Computed values

r²SCAN+rVV10 gives ScAlSe3 (Pnma) (at 600 K) a 50% thermal conductivity accumulation frequency at 100 nm grain size of 55 cm⁻¹ and a 90% thermal conductivity accumulation frequency at 100 nm grain size of 114 cm⁻¹.